First-principles data

r2SCAN, Reuss's bound at 300 K gives diamond cubic Si [Fd-3m] a r2SCAN Reuss-averaged bulk modulus at 300 K of 95.1 GPa. In experiments on Si (Fd-3m), the bulk modulus is 97.88 GPa (diamond).
r2SCAN, Reuss's bound at 300 K gives BaCa2(AsO4)2 [R-3] a r2SCAN Reuss-averaged bulk modulus at 300 K of 80.2 GPa.
r2SCAN, Reuss's bound at 300 K gives SrNb2O4 [Pbcm] a r2SCAN Reuss-averaged bulk modulus at 300 K of 153.5 GPa.
r2SCAN, Reuss's bound at 300 K predicts that V2GaC [P63/mmc] has a r2SCAN Reuss-averaged bulk modulus at 300 K of 181.1 GPa.
r2SCAN, Reuss's bound at 300 K gives Mg4CdS5 [P3m1] a r2SCAN Reuss-averaged bulk modulus at 300 K of 58.2 GPa.
r2SCAN, Reuss's bound at 300 K gives ZrGeO4 [I41/a] a r2SCAN Reuss-averaged bulk modulus at 300 K of 217.0 GPa. In experiments on it, the bulk modulus is 238 GPa.
r2SCAN, Reuss's bound at 300 K gives GdIrAl2 [Cmcm] a r2SCAN Reuss-averaged bulk modulus at 300 K of 91.0 GPa.
r2SCAN+rVV10, Reuss's bound at 300 K gives CuZn10Mn13Te24 [C222] a r2SCAN Reuss-averaged bulk modulus at 300 K of 45.8 GPa.